Simulation summary

formula & space group & system & method & remark & net magnetization [Bohr magnetons per atom] \\
\hline
ZrNi$_{7}$ & P$\bar{6}$m2 & - & HSE06 & doubtful: the cell isn't fully relaxed & 0.43 \\
KLiPaTe$_{3}$ & Cmcm & - & r2SCAN+rVV10 & - & 0.00 \\
Zn3AsI3 & Pmm2 & - & r2SCAN+rVV10 & - & 0.00 \\
Y$_{3}$Ga$_{2}$Al$_{3}$ & Cmcm & - & r²SCAN & - & 0.00 \\
Pt$_{3}$In$_{2}$Se$_{2}$ & R$\bar{3}$m & - & r²SCAN & - & 0.00 \\
VNi$_{2}$Ru & I$\bar{4}$m2 & - & r²SCAN & - & 0.20 \\
BaAgGe & P6$_{3}$/mmc & - & r²SCAN & - & 0.00 \\
U4Ni11Ga20 & C2/m & - & r²SCAN & - & 0.00 \\
Sr$_{2}$MgIr$_{2}$ & C2/c & - & r²SCAN & - & 0.08 \\
CuO2 & Pnnm & - & r2SCAN+U+rVV10 & - & 0.00 \\
Ti$_{2}$Co$_{4}$InAl & P4/mmm & - & LDA & - & 0.14 \\
TiCu & Pmma & - & HSE06 & - & 0.59 \\
TlCuPuBr$_{5}$ & C2/c & - & r2SCAN+U & - & 0.62 \\
MnNbF$_{6}$ & Fm$\bar{3}$m & - & r2SCAN+U & - & 0.00 \\
Ni$_{3}$CuAl$_{3}$ (11$\bar{2}$0) & R3m & 4.0 Å thick film & r²SCAN & - & 0.27 \\
ZrFe$_{4}$As$_{2}$ & P4$_{2}$/mnm & - & r²SCAN & - & 1.41 \\